formula; space group; theory; conventional cell volume [Å³]; number of formula units Z
Sr2BiNbO6; Amm2; DFT (PBEsol); 457.3; 2